Q: What does Boltzmann equation in the hybrid HSE06+D3 give for Ca2BN (C2/m) (remark: without scattering by electrons; metallic, and in good metals electrons carry most of the heat; the lattice part leaves out scattering by electrons, so may be too high)?
A: The anisotropy factor κ_lat(max)/κ_lat(min) at T = 300 K from the BTE with the HSE06 hybrid functional is 3.77, the lowest directional lattice thermal conductivity at 300 K from the Boltzmann transport equation with HSE06 is 4.23 W/mK and the orientation-averaged phonon thermal conductivity at 300 K calculated with the HSE06 hybrid functional is 11.44 W/mK.

Q: What does r2SCAN give for Cs₂RbPu₃F₁₂ (R-3m, No. 166)?
A: The magnetization is 0.40 T.

Task: estimate the r2SCAN result for a (001)-oriented surface of La₆Ir₃Au₂ (C2/m, No. 12) (terminated by a half-occupied layer of Au over 3 La).
Answer: work function 3.3 eV

Q: What does r2SCAN give for CsNpSbO6 (Imma)?
A: The formation energy from the elements is -2.4 eV atom⁻¹.